First-principles data

According to r²SCAN, tetragonal Hf5Rh3 (P4/mmm, tetragonal) has a modulus of rigidity (G) of 58.0 GPa, an elastic modulus of 156 GPa, a Poisson ratio (ν) of 0.34, a volumetric mass density of 13.6 g/cm^3, a bulk modulus of 164 GPa and an elastic anisotropy index Aᵁ of 0.17. At the r²SCAN+rVV10 level, cubic Ag3Ge5P6 (I-43m, cubic) shows a modulus of rigidity (G) of 42 GPa and an elastic modulus of 106 GPa. At the r²SCAN level, monoclinic Ga4SiO8 (C2/m, monoclinic) shows a modulus of rigidity (G) of 89.3 GPa, an elastic modulus of 231 GPa, a Poisson ratio (ν) of 0.29, a volumetric mass density of 5.32 g/cm^3, a bulk modulus of 176 GPa and an elastic anisotropy index Aᵁ of 0.61. According to r²SCAN, orthorhombic La4Ge3Si (Pmm2, orthorhombic) has a modulus of rigidity (G) of 42.4 GPa, an elastic modulus of 105 GPa, a Poisson ratio (ν) of 0.24, a volumetric mass density of 6.22 g/cm^3, a bulk modulus of 67.5 GPa and an elastic anisotropy index Aᵁ of 0.53. At the r²SCAN level, cubic MnCoRhSi (F-43m, cubic) shows a modulus of rigidity (G) of 96.5 GPa, an elastic modulus of 253 GPa, a Poisson ratio (ν) of 0.31, a volumetric mass density of 8.35 g/cm^3, a bulk modulus of 223 GPa and an elastic anisotropy index Aᵁ of 0.44. According to r²SCAN+rVV10, PtGeSe4 (C2/m) has a modulus of rigidity (G) of 28.7 GPa, an elastic modulus of 70.9 GPa, a Poisson ratio (ν) of 0.23, a volumetric mass density of 7.26 g/cm^3, a bulk modulus of 33.6 GPa and an elastic anisotropy index Aᵁ of 3.8. At the r²SCAN level, Ba5Pd2Ag (I4/mcm) shows a modulus of rigidity (G) of 8.1 GPa, an elastic modulus of 21.6 GPa, a Poisson ratio (ν) of 0.33, a volumetric mass density of 5.57 g/cm^3, a bulk modulus of 21.2 GPa and an elastic anisotropy index Aᵁ of 0.31. At the r²SCAN level, Li4IrO4 (C2/m) shows a modulus of rigidity (G) of 32 GPa and an elastic modulus of 84 GPa.